First-principles data

When hexagonal close-packed Cd is calculated with rSCAN, the cell volume is 43.71 Å³ and the number of atoms in the cell is 2.
When BeSiAsP (space group #9) is calculated with DFT-r2SCAN, the cell volume is 284.3 Å³ and the number of atoms in the cell is 16.
We ran DFT-r2SCAN on Ag₅Al₆ (space group #12) and found that its cell volume (22 atoms) is 361.5 Å³.
We ran DFT (LDA) on beta-MoB (space group #63) and found that its cell volume is 80.34 Å³ and its number of atoms in the cell is 8.